First-principles data

Compound, Space group, Case, Functional, Remark, Result, experiment
Mg2 O4 Si1, Fddd, -, r2SCAN, -, E_hull 96 meV/atom; cohesive energy E_c 5.76 eV/atom; mass per unit volume 3.21 g/cm^3, "Mg2 O4 Si1 (forsterite, Pnma): density 3.22 g/cm³ (specific gravity)"
Ge1 La2 Pd4 Zn3, P-4m2, -, r2SCAN, -, n(Zn 3d) per atom summed over filled states 10; DOS-weighted average of E − E_F over occupied Zn 3d states -7.31 eV; n(Ge 4s) per atom summed over filled states 1.4; DOS-weighted average of E − E_F over occupied Ge 4s states -8.76 eV; n(Ge 4p) per atom summed over filled states 3.1; DOS-weighted average of E − E_F over occupied Ge 4p states -2.88 eV, -
B2 Ir5 Mg1 Sc2, P4/mbm, -, r2SCAN, -, interband ε_2 at 3 eV 15; interband ε_2 at 5 eV 12, -
Ga3 Mg4 Pd1, P4/mmm, -, r2SCAN, -, Pd 4d contribution to N(E_F) in states per eV per Pd atom 0.18; Ga 4s contribution to N(E_F) in states per eV per Ga atom 0.12; Ga 4p contribution to N(E_F) in states per eV per Ga atom 0.50, -
Mn1 Na1 P1, P4/nmm, at 300 K, r2SCAN, -, 50% quantile of the κ_L-weighted phonon frequency distribution for a 100 nm grain size 86 cm^-1; 90% quantile of the κ_L-weighted phonon frequency distribution for a 100 nm grain size 169 cm^-1, -
O6 Te1 V1 Zn1, C2/c, -, r2SCAN, -, opposite-spin valence band edge below the VBM 1.51 eV; E_CBM(opposite spin) − E_CBM 0.38 eV, -
Mg3V2Si4O14, C2/c, -, r2SCAN+U, -, E_f -2.92 eV/atom, -
Ba6N3H2I, P-3m1, -, r2SCAN+rVV10, -, cell volume per atom 26.1 Å³/atom, -
Al2 Ca2 O5, Ima2, -, AMSET (on r2SCAN's bands), -, electron mobility in the photodiode 69.5 cm2/V·s; hole mobility in the photodiode 14.7 cm2/V·s, -
Ce1 Co1 Ge3, I4mm, -, r2SCAN, -, real relative permittivity (n² − k²) at 633 nm 7.4; imaginary permittivity ε″ at 633 nm 26, -
Pd1 Sb2 Sn1, Cmmm, -, PBEsol, -, cell volume per atom 24.1 Å³/atom, -
Cu1 Fe1 Sb2, P-3m1, -, r2SCAN, "metallic, and in good metals electrons carry most of the heat", B/G ratio 2.40; longitudinal acoustic velocity 4.06 km/s; transverse wave speed c_T 2.10 km/s; average speed of sound 2.35 km/s; Debye characteristic temperature 261 K; minimum lattice thermal conductivity κ_min 0.64 W/m·K, -
Sc2MgPd, P4/mmm, -, r2SCAN, -, nearest-neighbour Sc–Mg distance 2.95 angstrom; nearest-neighbour Sc–Pd distance 2.95 angstrom, -
Fe6 Mo1 Ti2(105), I4₁/amd, -, r2SCAN, -, γ_surf 2.73 J/m², -
C40 CrSi2, P6222, -, r2SCAN shifted to the HSE06 gap, -, calculated absorption onset relative to the band gap 0.35 eV; photon energy hν at the 10 per micron onset of direct absorption 1.96 eV; coefficient of direct absorption for 589 nm light 25 per μm; photovoltaic efficiency limit of a 0.5 μm film from direct optical transitions 22.1 %, -
H6 La1 O6 P3, P-1, -, r2SCAN, -, first-order pressure coefficient of the electronic gap 111 meV/GPa; calculated bandgap volume deformation potential α_V -3.28 eV; calculated direct-gap volume deformation potential a_V -3.47 eV; inverse volume compressibility 29.4 GPa, -
CoSi₂(111) contact on monoclinic BiVO₄(110), -, -, r2SCAN+rVV10 with HSE06 band edges, this method failed a lab check: a barrier's change between two metals on one substrate, Schottky barrier height for electrons 0.789 eV; Schottky barrier height for holes 2.35 eV, -
Ag1 Er1 Sn1, P6₃mc, -, r2SCAN, -, free-carrier plasma energy without interband screening 2.02 eV; minimum unscreened plasma energy over polarizations 1.40 eV; energy of the lowest-lying plasmon 13.19 eV; fraction of incident sunlight absorbed by an opaque specimen 50 %; visible transmittance T_vis at a film thickness of 10 nm 17 %; bandwidth of hyperbolic dispersion 0.01 eV, -
Cd16S15, I-43m, -, r2SCAN+rVV10, -, shear modulus 16 GPa; modulus of elasticity 44 GPa, -
Ti2WPd, P4/mmm, -, r2SCAN, -, real relative permittivity (n² − k²) at 633 nm -3.6; imaginary permittivity ε″ at 633 nm 32, -
Ag1 As1 O4 Zn1, I-4, electron self-trapping, r2SCAN, no self-trapped carrier was found, polaron stabilization energy 0.00 eV, -
Au2 La3 Mg2 Si4, Immm, -, r2SCAN, -, interband ε_2 at 3 eV 15; interband ε_2 at 5 eV 9.3, -
Ca2 Ga9 Ni3, C2/c, -, r2SCAN, -, principal EFG component V_zz at the Ca site 0.42 ×10²¹ V/m²; Ca-site field-gradient asymmetry parameter 0.13; Ca quadrupolar coupling constant C_Q (absolute value) 0.411 MHz; highest NQR transition frequency for Ca 0.088 MHz, -
Fe3 Mn1 Te4, Cm, -, r2SCAN, -, highest spin moment in any atom-centred sphere 3.88 μ_B, -